Simulation summary

formula & theory & remark & result \\
\hline
TiGe$_{2}$(010)/Ta(110) & r2SCAN+rVV10 & - & work per unit area to separate the interface into two free surfaces 3.59 J/m^2; closest atomic contact across the interface 2.54 angstrom; work function difference (TiGe$_{2}$ minus Ta) -0.230 eV \\
Se(10$\bar{1}$0)/AlPO$_{4}$(0001) & r2SCAN+rVV10 & - & work per unit area to separate the interface into two free surfaces 0.60 J/m^2; closest atomic contact across the interface 2.36 angstrom; interfacial dipole shift -3.58 eV \\
BaCu$_{4}$S$_{3}$(011)/RbLuS$_{2}$(10$\bar{1}$4) & r2SCAN+rVV10 & - & work per unit area to separate the interface into two free surfaces 0.72 J/m^2; closest atomic contact across the interface 2.27 angstrom; interfacial dipole shift 0.61 eV \\
Cmc21 SrBi2Ta2O9(100) on Ibam SiS2(010) & r2SCAN+rVV10 & - & work per unit area to separate the interface into two free surfaces 0.302 J/m^2; closest atomic contact across the interface 3.10 angstrom; interfacial dipole shift 0.766 eV \\
PbS(110)/CsAuCl$_{3}$(112) & r2SCAN+rVV10 & - & work per unit area to separate the interface into two free surfaces 0.488 J/m^2; closest atomic contact across the interface 2.36 angstrom; interfacial dipole shift -0.793 eV \\
GdSb(100)/Fe(100) & r2SCAN+rVV10 & - & work per unit area to separate the interface into two free surfaces 1.66 J/m^2; closest atomic contact across the interface 2.63 angstrom; work function difference (GdSb minus Fe) 0.28 eV \\
Pnma SrRuO3(010) on I41/amd TiO2(112) & r2SCAN+rVV10 & this method failed a lab check: work of separation & work per unit area to separate the interface into two free surfaces 1.59 J/m^2 \\
Ti$_{3}$InN(111)/Bi$_{2}$TeO$_{6}$(110) & r2SCAN+rVV10 & this method failed a lab check: work of separation & work per unit area to separate the interface into two free surfaces 4.19 J/m^2 \\
TaAs$_{2}$(20$\bar{1}$)/PrN(100) & r2SCAN+rVV10 & this method failed a lab check: work of separation & work per unit area to separate the interface into two free surfaces 1.06 J/m^2 \\
Pm-3m LaPd3(100) on P-6m2 TaN(10-10) & r2SCAN+rVV10 & - & work per unit area to separate the interface into two free surfaces 2.34 J/m^2; closest atomic contact across the interface 2.12 angstrom; work function difference (LaPd$_{3}$ minus TaN) -0.52 eV \\
cubic ZrO$_{2}$(111)/MgGeAs$_{2}$(100) & r2SCAN+rVV10 & - & work per unit area to separate the interface into two free surfaces 0.88 J/m^2; closest atomic contact across the interface 1.99 angstrom; interfacial dipole shift -0.59 eV \\
Ti$_{4}$O$_{5}$(001)/BaMoO$_{3}$(100) & r2SCAN+rVV10 & - & work per unit area to separate the interface into two free surfaces 3.54 J/m^2; closest atomic contact across the interface 1.92 angstrom; work function difference (Ti$_{4}$O$_{5}$ minus BaMoO$_{3}$) -1.21 eV \\